Calculated properties

compound; symmetry; theory; bulk modulus [GPa]
cubic Mo₃Zn₃C; Fd3̄m, cubic; DFT-r2SCAN; 224
monoclinic Sb₂AsSe₂; C2/m, monoclinic; r2SCAN+D4; 30
tetragonal Pd₅InBi₂; I4/mmm, tetragonal; DFT-r2SCAN; 104
knebelite (MnFeSiO₄); -; DFT-r2SCAN; 137